PrTeCl (P4/nmm) / r2SCAN meta-GGA (remark: other calculations of this phase find no net moment) / magnetic moment per formula unit 2.00 μB
Pb₂US₄I (C2/m) / r²SCAN+rVV10 / magnetic moment per formula unit 0.00 μB